tetragonal Rh$_8$In intermetallic (I4/mmm, #139) was studied in DFT-r2SCAN, where its interband ε2 (3 eV) equals 15 and its interband ε2 (5 eV) equals 5.0.
Within r2SCAN+rVV10, amorphous Sn$_{21.6}$Zn$_{17.6}$O$_{60.8}$ (remark: a learned potential made the glass; this method failed its lab check; its conductivities tend to be low) is found to have a Allen-Feldman thermal conductivity (100 K) of 0.454 W/(m K), a Allen-Feldman thermal conductivity (150 K) of 0.601 W/(m K), a Allen-Feldman thermal conductivity (200 K) of 0.702 W/(m K), a Allen-Feldman thermal conductivity (250 K) of 0.772 W/(m K), a Allen-Feldman thermal conductivity (400 K) of 0.880 W/(m K) and a Allen-Feldman thermal conductivity (500 K) of 0.913 W/(m K).
Within DFT-r2SCAN, NiCu2Sn4 (C2/m) is found to have a theoretical band gap of 0.00 eV.
Within DFT-r2SCAN, trigonal La$_3$Ga$_3$Al$_2$SnO$_{14}$ (P321, #150) is found to have a net magnetic moment of 0.00 μB per atom.